Calculated properties

Ba2BiScO6 (Fm-3m), holes
functional: r2SCAN+SOC
600 K Seebeck coefficient when doped to 1e+18 carriers per cubic centimeter: 808 uV/K
600 K Seebeck coefficient when doped to 1e+19 carriers per cubic centimeter: 610 uV/K
600 K Seebeck coefficient when doped to 1e+20 carriers per cubic centimeter: 411 uV/K
600 K Seebeck coefficient when doped to 1e+21 carriers per cubic centimeter: 214 uV/K